Simulation summary

Compound; Space group; Functional; Remark; ω_max(Γ) [cm^-1]
CaBe2P2; P-3m1; DFT-PBEsol; without LO-TO splitting; 522